According to MACE-MPA-0 (machine-learned potential), MgTiF6 (Fm-3m) has a unit-cell volume (32 atoms) of 475.7 Å³.
According to r²SCAN, Au$_6$In$_2$Sn (C2/m, #12) has a unit-cell volume of 358.8 Å³, a number of formula units Z of 2 and a volume per atom of 19.93 Å³.